| Crystal | Symmetry | Theory | Result |
|---|---|---|---|
| Y4GeAs2S | P2/m | r²SCAN | unscreened plasma energy of free electrons 2.00 eV; least unscreened plasma energy over polarisations 1.79 eV; lowest plasmon 16.33 eV; sunlight absorbed by an opaque piece 63 %; daylight through a 10 nm film 43 %; width of hyperbolic range 0.00 eV |
| monoclinic SrCa5Ag6 | P2/m | r²SCAN | unscreened plasma energy of free electrons 5.64 eV; least unscreened plasma energy over polarisations 5.55 eV; lowest plasmon 7.14 eV; plasmonic quality −ε1/ε2 at 633 nm 0.57; sunlight absorbed by an opaque piece 31 %; daylight through a 10 nm film 47 % |
| cubic V2FeGa | F-43m | r²SCAN | unscreened plasma energy of free electrons 1.51 eV; lowest plasmon 16.64 eV; sunlight absorbed by an opaque piece 44 %; daylight through a 10 nm film 18 %; mean interband ε2 from 800 to 2500 nm 32 |
| HfPd2Si2 | I4/mmm | r²SCAN | unscreened plasma energy of free electrons 5.62 eV; least unscreened plasma energy over polarisations 4.83 eV; lowest plasmon 17.16 eV; sunlight absorbed by an opaque piece 43 %; daylight through a 10 nm film 29 %; width of hyperbolic range 0.00 eV |
| rhombohedral LiPd2Al4 | R-3m | r²SCAN | unscreened plasma energy of free electrons 7.76 eV; least unscreened plasma energy over polarisations 7.49 eV; lowest plasmon 2.39 eV; width of clear window above plasmon 0.00 eV; plasmonic quality −ε1/ε2 at 633 nm 3.5; sunlight absorbed by an opaque piece 25 % |
| VW4Al | C2/m | r²SCAN | unscreened plasma energy of free electrons 3.88 eV; least unscreened plasma energy over polarisations 3.41 eV; lowest plasmon 23.01 eV; sunlight absorbed by an opaque piece 43 %; daylight through a 10 nm film 16 %; width of hyperbolic range 0.00 eV |
| orthorhombic NiSnTe | Pmn21 | r²SCAN | unscreened plasma energy of free electrons 3.20 eV; least unscreened plasma energy over polarisations 2.84 eV; lowest plasmon 16.81 eV; sunlight absorbed by an opaque piece 43 %; daylight through a 10 nm film 16 %; width of hyperbolic range 0.00 eV |
| tetragonal ordered CuSe0.5S0.5 | P-4m2 | r²SCAN | unscreened plasma energy of free electrons 5.23 eV; least unscreened plasma energy over polarisations 4.71 eV; lowest plasmon 2.48 eV; width of clear window above plasmon 0.05 eV; plasmonic quality −ε1/ε2 at 633 nm 5.2; sunlight absorbed by an opaque piece 26 % |
| La3Mg2Ga | Cmmm | r²SCAN | unscreened plasma energy of free electrons 2.48 eV; least unscreened plasma energy over polarisations 2.00 eV; lowest plasmon 10.70 eV; plasmonic quality −ε1/ε2 at 633 nm 0.25; sunlight absorbed by an opaque piece 39 %; daylight through a 10 nm film 23 % |
| tetragonal V2Ru3Pt | I41/amd | r²SCAN | unscreened plasma energy of free electrons 4.20 eV; least unscreened plasma energy over polarisations 3.71 eV; plasmonic quality −ε1/ε2 at 633 nm 0.14; sunlight absorbed by an opaque piece 30 %; daylight through a 10 nm film 10 %; width of hyperbolic range 0.00 eV |
| tetragonal BaYGa2 | P4/mmm | r²SCAN | unscreened plasma energy of free electrons 4.49 eV; least unscreened plasma energy over polarisations 3.19 eV; lowest plasmon 10.71 eV; plasmonic quality −ε1/ε2 at 633 nm 0.10; sunlight absorbed by an opaque piece 43 %; daylight through a 10 nm film 23 % |
| rhombohedral Ca2Y2In3 | R-3m | r²SCAN | unscreened plasma energy of free electrons 2.55 eV; least unscreened plasma energy over polarisations 2.43 eV; lowest plasmon 11.51 eV; plasmonic quality −ε1/ε2 at 633 nm 0.14; sunlight absorbed by an opaque piece 46 %; daylight through a 10 nm film 30 % |
| monoclinic MgZr2Se4 | P2/m | r²SCAN | unscreened plasma energy of free electrons 3.33 eV; least unscreened plasma energy over polarisations 1.22 eV; lowest plasmon 1.61 eV; width of clear window above plasmon 0.00 eV; sunlight absorbed by an opaque piece 62 %; daylight through a 10 nm film 53 % |
| monoclinic CaLa2Ru | C2/m | r²SCAN | unscreened plasma energy of free electrons 1.82 eV; least unscreened plasma energy over polarisations 1.66 eV; sunlight absorbed by an opaque piece 44 %; daylight through a 10 nm film 25 %; width of hyperbolic range 0.00 eV |
| CaMg2Au8 | C2/m | r²SCAN | unscreened plasma energy of free electrons 5.37 eV; least unscreened plasma energy over polarisations 4.67 eV; plasmonic quality −ε1/ε2 at 633 nm 1.1; sunlight absorbed by an opaque piece 27 %; daylight through a 10 nm film 30 %; width of hyperbolic range 0.00 eV |
| orthorhombic Ca3Ag9In2 | Immm | r²SCAN | unscreened plasma energy of free electrons 4.51 eV; least unscreened plasma energy over polarisations 3.83 eV; lowest plasmon 8.37 eV; plasmonic quality −ε1/ε2 at 633 nm 1.6; sunlight absorbed by an opaque piece 22 %; daylight through a 10 nm film 38 % |
| orthorhombic La2CuAl | Imm2 | r²SCAN | unscreened plasma energy of free electrons 4.03 eV; least unscreened plasma energy over polarisations 3.54 eV; lowest plasmon 11.54 eV; plasmonic quality −ε1/ε2 at 633 nm 0.35; sunlight absorbed by an opaque piece 36 %; daylight through a 10 nm film 24 % |
| cubic Ca6Bi2ON | Fm-3m | r²SCAN | unscreened plasma energy of free electrons 2.78 eV; lowest plasmon 6.94 eV; sunlight absorbed by an opaque piece 71 %; daylight through a 10 nm film 77 %; mean interband ε2 from 800 to 2500 nm 6.3 |
| Ti2TaIn | P4/mmm | r²SCAN | unscreened plasma energy of free electrons 3.31 eV; least unscreened plasma energy over polarisations 1.97 eV; lowest plasmon 17.22 eV; sunlight absorbed by an opaque piece 46 %; daylight through a 10 nm film 20 %; width of hyperbolic range 0.00 eV |
| cubic Nb6PdPt | Pm-3 | r²SCAN | unscreened plasma energy of free electrons 2.84 eV; lowest plasmon 13.94 eV; plasmonic quality −ε1/ε2 at 633 nm 0.17; sunlight absorbed by an opaque piece 32 %; daylight through a 10 nm film 11 %; mean interband ε2 from 800 to 2500 nm 72 |
| La2Ni4RhGe3 | P-4m2 | r²SCAN | unscreened plasma energy of free electrons 3.74 eV; least unscreened plasma energy over polarisations 2.15 eV; lowest plasmon 14.49 eV; plasmonic quality −ε1/ε2 at 633 nm 0.30; sunlight absorbed by an opaque piece 42 %; daylight through a 10 nm film 33 % |
| tetragonal Mg7In | I4/mmm | r²SCAN | unscreened plasma energy of free electrons 7.22 eV; least unscreened plasma energy over polarisations 6.53 eV; lowest plasmon 11.29 eV; plasmonic quality −ε1/ε2 at 633 nm 2.7; sunlight absorbed by an opaque piece 12 %; daylight through a 10 nm film 22 % |
| orthorhombic Sc4GeCBi | Cmcm | r²SCAN | unscreened plasma energy of free electrons 2.18 eV; least unscreened plasma energy over polarisations 2.11 eV; lowest plasmon 15.31 eV; sunlight absorbed by an opaque piece 56 %; daylight through a 10 nm film 29 %; width of hyperbolic range 0.00 eV |
| SrCaPt2Ga4 | Amm2 | r²SCAN | unscreened plasma energy of free electrons 4.52 eV; least unscreened plasma energy over polarisations 3.67 eV; lowest plasmon 13.19 eV; plasmonic quality −ε1/ε2 at 633 nm 0.35; sunlight absorbed by an opaque piece 40 %; daylight through a 10 nm film 32 % |